Simulation summary

At the r²SCAN level, ScCu₂Zn₁₀ in Fmmm shows a wavelength of the reflectance dip of 530 nm and a minimum reflectance of the dip of 56 %.